At the r2SCAN+U level, MgVO2 (R-3m) (at 600 K) shows a phonon thermal conductivity (κph) of 13 W m⁻¹ K⁻¹, a κ_lat without phonon-isotope scattering of 13 W m⁻¹ K⁻¹, a lattice thermal conductivity of a polycrystal with 100 nm grains of 9.9 W m⁻¹ K⁻¹, a lattice component of thermal diffusivity of 3.2 mm²/s, a volumetric heat capacity at constant volume of 3.99 MJ/(m³ K) and an anharmonic phonon linewidth as a percentage of phonon frequency (weighted by heat capacity) of 1.7.

At the r2SCAN+U level, AgNi2TeO6 (P1) (at 600 K) shows a lattice thermal conductivity along the a axis of 3.1 W m⁻¹ K⁻¹, a lattice thermal conductivity κl in the b direction of 2.7 W m⁻¹ K⁻¹ and a phonon thermal conductivity parallel to c of 2.8 W m⁻¹ K⁻¹.

According to r²SCAN, HgZn2O3 (Fdd2) (at 300 K) has a phonon thermal conductivity (κph) of 1.5 W m⁻¹ K⁻¹, a κ_lat without phonon-isotope scattering of 1.5 W m⁻¹ K⁻¹, a lattice thermal conductivity of a polycrystal with 100 nm grains of 1.4 W m⁻¹ K⁻¹, a lattice component of thermal diffusivity of 0.59 mm²/s, a volumetric heat capacity at constant volume of 2.58 MJ/(m³ K) and an anharmonic phonon linewidth as a percentage of phonon frequency (weighted by heat capacity) of 3.2.

According to r2SCAN+rVV10, BiSbTe (Pnma) (at 300 K) has a lattice thermal conductivity along the a axis of 0.92 W m⁻¹ K⁻¹, a lattice thermal conductivity κl in the b direction of 2.1 W m⁻¹ K⁻¹ and a phonon thermal conductivity parallel to c of 0.61 W m⁻¹ K⁻¹.

At the r²SCAN level, Zr3Te (I-4) (at 300 K) (remark: metallic, and in good metals electrons carry most of the heat; the lattice part leaves out scattering by electrons, so may be too high) shows a phonon thermal conductivity (κph) of 3.2 W m⁻¹ K⁻¹, a κ_lat without phonon-isotope scattering of 3.2 W m⁻¹ K⁻¹, a lattice thermal conductivity of a polycrystal with 100 nm grains of 2.1 W m⁻¹ K⁻¹, a lattice component of thermal diffusivity of 1.8 mm²/s, a volumetric heat capacity at constant volume of 1.73 MJ/(m³ K) and an anharmonic phonon linewidth as a percentage of phonon frequency (weighted by heat capacity) of 0.79.

At the r²SCAN level, MgZnS2 (Pna2_1) (at 600 K) shows a lattice thermal conductivity along the a axis of 5.5 W m⁻¹ K⁻¹, a lattice thermal conductivity κl in the b direction of 5.7 W m⁻¹ K⁻¹ and a phonon thermal conductivity parallel to c of 6.2 W m⁻¹ K⁻¹.

According to r²SCAN, half-Heusler TmNiBi (at 600 K) has a phonon thermal conductivity (κph) of 5.9 W m⁻¹ K⁻¹, a κ_lat without phonon-isotope scattering of 5.9 W m⁻¹ K⁻¹, a lattice thermal conductivity of a polycrystal with 100 nm grains of 4.2 W m⁻¹ K⁻¹, a lattice component of thermal diffusivity of 3.1 mm²/s, a volumetric heat capacity at constant volume of 1.91 MJ/(m³ K) and an anharmonic phonon linewidth as a percentage of phonon frequency (weighted by heat capacity) of 1.8.

At the r²SCAN level, CsZr2(PO4)3 (R-3c) (at 300 K) shows a phonon thermal conductivity (κph) of 2.0 W m⁻¹ K⁻¹, a κ_lat without phonon-isotope scattering of 2.0 W m⁻¹ K⁻¹, a lattice thermal conductivity of a polycrystal with 100 nm grains of 1.8 W m⁻¹ K⁻¹, a lattice component of thermal diffusivity of 1.1 mm²/s, a volumetric heat capacity at constant volume of 1.86 MJ/(m³ K) and an anharmonic phonon linewidth as a percentage of phonon frequency (weighted by heat capacity) of 2.6.

At the r²SCAN level, double perovskite Ca2MgTeO6 (at 300 K) shows a phonon thermal conductivity (κph) of 6.3 W m⁻¹ K⁻¹, a κ_lat without phonon-isotope scattering of 6.3 W m⁻¹ K⁻¹, a lattice thermal conductivity of a polycrystal with 100 nm grains of 4.4 W m⁻¹ K⁻¹, a lattice component of thermal diffusivity of 2.3 mm²/s, a volumetric heat capacity at constant volume of 2.70 MJ/(m³ K) and an anharmonic phonon linewidth as a percentage of phonon frequency (weighted by heat capacity) of 1.8.

At the r²SCAN level, SrPt2O6 (P-31m) (at 600 K) (remark: metallic, and in good metals electrons carry most of the heat; the lattice part leaves out scattering by electrons, so may be too high) shows a lattice thermal conductivity along the a axis of 4.5 W m⁻¹ K⁻¹, a lattice thermal conductivity κl in the b direction of 4.5 W m⁻¹ K⁻¹ and a phonon thermal conductivity parallel to c of 1.5 W m⁻¹ K⁻¹.

At the r²SCAN level, KSmHP3O10 (P-1) (at 600 K) shows a phonon thermal conductivity (κph) of 0.93 W m⁻¹ K⁻¹, a κ_lat without phonon-isotope scattering of 0.93 W m⁻¹ K⁻¹, a lattice thermal conductivity of a polycrystal with 100 nm grains of 0.87 W m⁻¹ K⁻¹, a lattice component of thermal diffusivity of 0.35 mm²/s, a volumetric heat capacity at constant volume of 2.61 MJ/(m³ K) and an anharmonic phonon linewidth as a percentage of phonon frequency (weighted by heat capacity) of 7.5.

According to r²SCAN, LaV3O9 (P21/m) (at 300 K) has a phonon thermal conductivity (κph) of 2.0 W m⁻¹ K⁻¹, a κ_lat without phonon-isotope scattering of 2.0 W m⁻¹ K⁻¹, a lattice thermal conductivity of a polycrystal with 100 nm grains of 1.8 W m⁻¹ K⁻¹, a lattice component of thermal diffusivity of 0.88 mm²/s, a volumetric heat capacity at constant volume of 2.27 MJ/(m³ K) and an anharmonic phonon linewidth as a percentage of phonon frequency (weighted by heat capacity) of 2.9.

According to r²SCAN, Sr2Al2SiO7 (P2_1) (at 600 K) has a phonon thermal conductivity (κph) of 2.3 W m⁻¹ K⁻¹, a κ_lat without phonon-isotope scattering of 2.3 W m⁻¹ K⁻¹, a lattice thermal conductivity of a polycrystal with 100 nm grains of 1.9 W m⁻¹ K⁻¹, a lattice component of thermal diffusivity of 0.85 mm²/s, a volumetric heat capacity at constant volume of 2.74 MJ/(m³ K) and an anharmonic phonon linewidth as a percentage of phonon frequency (weighted by heat capacity) of 3.6.

At the r²SCAN level, La3BiO3 (C2/m) (at 300 K) shows a lattice thermal conductivity along the a axis of 1.9 W m⁻¹ K⁻¹, a lattice thermal conductivity κl in the b direction of 3.3 W m⁻¹ K⁻¹ and a phonon thermal conductivity parallel to c of 1.6 W m⁻¹ K⁻¹.

According to r2SCAN+rVV10, ScBr3 (R-3) (at 600 K) has a phonon thermal conductivity (κph) of 0.90 W m⁻¹ K⁻¹, a κ_lat without phonon-isotope scattering of 0.90 W m⁻¹ K⁻¹, a lattice thermal conductivity of a polycrystal with 100 nm grains of 0.81 W m⁻¹ K⁻¹, a lattice component of thermal diffusivity of 0.66 mm²/s, a volumetric heat capacity at constant volume of 1.37 MJ/(m³ K) and an anharmonic phonon linewidth as a percentage of phonon frequency (weighted by heat capacity) of 5.4.

At the r2SCAN+U level, CaMnSnO4 (Imma) (at 300 K) shows a phonon thermal conductivity (κph) of 6.9 W m⁻¹ K⁻¹, a κ_lat without phonon-isotope scattering of 6.9 W m⁻¹ K⁻¹, a lattice thermal conductivity of a polycrystal with 100 nm grains of 4.6 W m⁻¹ K⁻¹, a lattice component of thermal diffusivity of 2.8 mm²/s, a volumetric heat capacity at constant volume of 2.43 MJ/(m³ K) and an anharmonic phonon linewidth as a percentage of phonon frequency (weighted by heat capacity) of 2.5.